[PBE0] monoclinic HfO2 [P21/c], Si on Hf's site next to Sr on Hf's site (remark: the host may rearrange around Si_Hf–Sr_Hf(0); the host may rearrange around Sr_Hf(0)): Eb (energy cost of separating the pair) for Si_Hf[0] + Sr_Hf[0] -> (Si_Hf–Sr_Hf)[0] = 1.83 eV
[r2SCAN+rVV10] Ba2Cs2Se6U [C2/m, #12]: E_form = -1.70 eV per atom
[DFT-PBEsol] Na2S4ScY [P2/m, #10] (remark: doubtful): me* = 0.62 m0
[r2SCAN+rVV10] Cmcm Sr2Ta2O7(010) on F-43m GaN(110): separation work = 0.824 J m⁻², shortest interatomic distance across the interface = 2.00 angstrom, interface dipole = -1.36 eV